First-principles data

DFT (r2SCAN) gives Ni3Pd5 in Cmmm a 3d orbital population per Ni atom (occupied states) of 8.7, a normalized first moment of the occupied Ni 3d projected density of states about EF of -1.99 eV, a 4d orbital population per Pd atom (occupied states) of 9.3 and a normalized first moment of the occupied Pd 4d projected density of states about EF of -3.05 eV.